First-principles data

WC predicts that cubic NiHfGe (F-43m, #216) (under biaxial strain of -3.6% in the (001) plane) has a mean atomic volume of 15.6 Å³ per atom.
HSE06 predicts that monoclinic ZrHfSe4S2 (Pm, #6) has a calculated E_gap of 1.16 eV.